DFT-LDA gives SiGeS3Se (P1) (remark: doubtful: it includes the strain energy of another functional's geometry) a mixing energy relative to Si2S3Se and Ge2S3Se in the Cm structure of 5.664 meV per atom.